DFT results

We ran ensemble Monte Carlo (on r2SCAN's valleys corrected by HSE06) on CdZn4Se4S (R3m) (bands: hse06, direction: fastest, kelvin: 300, field: 20, length: 50) and found that its electron peak velocity v$_{peak}$ is 1.88 10⁷ cm/s, its electric field to reach 90% of the maximum electron drift velocity is 27 kV/cm, its field strength at which the electron drift velocity v$_d$ peaks is 35 kV/cm, its electron drift velocity reduction from E$_{peak}$ to 2E_peak is 33 %, its drift velocity of electrons in an electric field of 20 kV/cm is 1.287 10⁷ cm/s and its average electron energy at 20 kV/cm is 0.082 eV.